Simulation summary

Calculations on La4As3Se (I4/mmm, tetragonal) with r²SCAN+rVV10 yield an energy above the convex hull of 1 meV atom⁻¹, an E_coh of 5.59 eV/atom, a N(E_F) of 0.25 per eV per atom, a bare Sommerfeld coefficient of 4.80 mJ/(mol K²) and a crystallographic density D_x of 6.14 g/cm3.